First-principles data

PET-OMAD-S (machine-learned potential) gives TaRu2Cu [Fm-3m] a polycrystalline longitudinal sound velocity of 5.040 km/s, a transverse wave speed c_T in a polycrystalline solid of 2.344 km/s and a Debye temperature from elastic constants of 326.5 K.